Computed values

When orthorhombic GaHo3O6 (Cmc2_1) is calculated with DFT-r2SCAN, the mean on site force constant (Ho) is 252 N/m, the mean on site force constant (Ga) is 368 N/m and the mean on site force constant (O) is 198 N/m.
We ran DFT-r2SCAN on monoclinic FeBaN2 (C2/c) and found that its mean on site force constant (Ba) is 67 N/m, its mean on site force constant (Fe) is 373 N/m and its mean on site force constant (N) is 173 N/m.